Calculated properties

SrYScTe4 (#10), at 300 kelvin by r²SCAN+rVV10 -> frequency below which heat is carried (50%) 45 cm-1, frequency below which heat is carried (90%) 107 cm-1
CsMn(CN)3 (#225), at 600 kelvin by r2SCAN -> frequency below which heat is carried (50%) 115 cm-1
InGeO3 (#162), at 300 kelvin by r2SCAN -> frequency below which heat is carried (50%) 49 cm-1, frequency below which heat is carried (90%) 132 cm-1
RbAuS (#63), at 300 kelvin by r²SCAN+rVV10 -> frequency below which heat is carried (50%) 30 cm-1, frequency below which heat is carried (90%) 72 cm-1